Computed values

rhombohedral MgTi3Rh4 in R-3m | r²SCAN | CIE 1976 lightness 74 | redness (a*) 0.00 | b* value -3 | chroma C* 3